[rev-vdW-DF2] Cl₂GeLa₂ (R3̄m): cell volume (hexagonal axes) = 455.2 Å³, number of atoms in the cell = 15
[vdW-DF2] La₂LuO₆Sc (P3m1): cell volume (Z = 1) = 154.2 Å³, volume per atom = 15.42 Å³